DFT results

Compound, Space group, System, Method, Remark, Result
Sn₂InPd₂RhY₃, Amm2, -, vdW-DF-cx, -, electronic DOS in a window of about ±0.2 eV centered on the Fermi energy 0.539 states/eV per atom
Ti₂NdLiO₆, Pmc2₁, -, HSE06 hybrid DFT, 4f levels left out, calculated direct band gap 4.82 eV; bandgap calculated with spin–orbit coupling (SOC) 4.72 eV
Fe₃VTa₂, R-3m, "substitutional tungsten impurity at the vanadium site (W_V), substituted fraction x = 1/4", DFT (PBEsol), -, electronic DOS in a window of about ±0.4 eV centered on the Fermi energy 1.208 states/eV per atom; near-EF spin polarization -13.20 %; total magnetic moment per cell 8.364 μB; max. atomic spin moment ms 0.812 μB
Ca₂BaP₂, P-3m1, n-type conduction, HSE06 + SOC, -, peak thermoelectric power factor per relaxation time at 300 K 11 ×10¹⁰ W/(m K² s); peak thermoelectric power factor per relaxation time at 600 K 28 ×10¹⁰ W/(m K² s); peak thermoelectric power factor per relaxation time at 900 K 48 ×10¹⁰ W/(m K² s)
VTlK₂Se₄, I-42m, at p = 1.5 GPa, r2SCAN meta-GGA, -, lowest optical phonon frequency at Γ (imaginary shown as negative) 43.59 cm⁻¹; average electronic part of the relative permittivity 6.310; zero-frequency electronic refractive index (directional average) 2.512
C₂₀H₃₄N₄O₁₈U₂, P-1, -, r2SCAN+rVV10, -, ⟨q_Bader⟩(N) -1.08 e; ⟨q_Bader⟩(H) 0.15 e; ⟨q_Bader⟩(U) 3.10 e; ⟨q_Bader⟩(C) 0.70 e; ⟨q_Bader⟩(O) -1.18 e
Cu₃SrSb₂, C2/m, -, r2SCAN meta-GGA, -, bandgap calculated with spin–orbit coupling (SOC) 0.00 eV
Sr4AsSe2Cl, I4/mmm, -, r2SCAN+rVV10, -, E(VB) − E(VB−1) 0.00 eV
CoGeMoSe₆, Pca2₁, -, r2SCAN+rVV10, -, ΔHf -0.37 eV atom⁻¹
Lu2Mg7, R3m, (02-21) surface, r2SCAN meta-GGA, -, surface energy 0.89 J/m²
Pd₂₁Mn₁₁, P4/mmm, -, "r2SCAN with spin-orbit coupling, self-consistent", -, self-consistent r2SCAN magnetocrystalline anisotropy constant K -0.50 MJ/m³; E_MCA per magnetic atom (self-consistent r2SCAN+SOC) -0.136 meV
cubic VH₂(111)/tetragonal WSi₂(110), -, -, r2SCAN+rVV10, -, work per unit area to separate the interface into two free surfaces 2.70 J/m²; closest atomic contact across the interface 1.90 Å; work function of VH₂ minus that of WSi₂ 0.236 eV
nickel monogermanide, P2₁3, -, r2SCAN meta-GGA, -, ΔHf -0.08 eV atom⁻¹
BeY₂O₄, Pnma, -, HSE06 hybrid DFT, -, calculated direct band gap 5.80 eV; bandgap calculated with spin–orbit coupling (SOC) 5.80 eV; density 4.59 g/cc; E_hull (compound itself excluded from the hull) 27 meV per atom
CuGe₂P₃, Cc, -, DFT (PBEsol), -, ΔHf -0.12 eV atom⁻¹
Ga₂CuIr, Cmme, -, r2SCAN meta-GGA, -, partial DOS of Ir 5d states at EF per eV and Ir atom 0.19; partial DOS of Cu 3d states at EF per eV and Cu atom 0.014; partial DOS of Ga 4s states at EF per eV and Ga atom 0.023; partial DOS of Ga 4p states at EF per eV and Ga atom 0.053